Computed values

Crystal	Space group	System	Method	Seebeck coefficient (1e+18 cm⁻³ doping, 900 K) [μV K⁻¹]	Seebeck coefficient (1e+19 cm⁻³ doping, 900 K) [μV K⁻¹]	Seebeck coefficient (1e+20 cm⁻³ doping, 900 K) [μV K⁻¹]	Seebeck coefficient (1e+21 cm⁻³ doping, 900 K) [μV K⁻¹]
Sr2CaB2O6	#12	holes	r2SCAN+SOC	768	569	372	182